Calculated properties

At the PBE level, trigonal Ni2Pt6Al (P-31m) shows a cell volume (9 atoms) of 130.1 Å³ and a volume per atom of 14.46 Å³. At the rev-vdW-DF2 level, orthorhombic Hf3PbO8 (Immm) shows a cell volume of 308.7 Å³ and a number of atoms in the cell of 24. At the PBEsol level, monoclinic CdMgZn2S2Se2 (P2) shows a cell volume (8 atoms) of 183.7 Å³ and a volume per atom of 22.96 Å³. According to rVV10, monoclinic Ga2Al2Te5Se (Cm) has a cell volume of 584.3 Å³, a number of formula units Z of 2 and a volume per atom of 29.22 Å³. According to MACE-MPA-0 (machine-learned potential), LaAgSb2 (P4/nmm) has a cell volume of 217.0 Å³ and a number of atoms in the cell of 8. At the vdW-DF3-opt1 level, hexagonal ScAgSn (P-6m2) shows a cell volume (3 atoms) of 60.86 Å³ and a volume per atom of 20.29 Å³. According to LDA, trigonal AgZnGa (P3m1) has a cell volume of 45.91 Å³, a number of formula units Z of 1 and a volume per atom of 15.30 Å³. According to PBEsol, triclinic B3C6P2N (P1) has a cell volume of 88.90 Å³ and a number of formula units Z of 1. According to r²SCAN+rVV10, monoclinic Rb3IBrF (C2/m) has a cell volume of 907.7 Å³ and a number of formula units Z of 4. According to r²SCAN, scheelite-type LuVO4 has a cell volume (Z = 4) of 273.3 Å³ and a volume per atom of 11.39 Å³. At the PBE level, orthorhombic Zr3WRu2Si3 (Amm2) shows a cell volume of 292.8 Å³ and a number of atoms in the cell of 18. According to SevenNet-l3i5 (machine-learned potential), rhombohedral Al3GaO6 (R-3) has a cell volume (hexagonal axes) of 544.3 Å³, a number of atoms in the cell of 60 and a volume per atom of 9.071 Å³.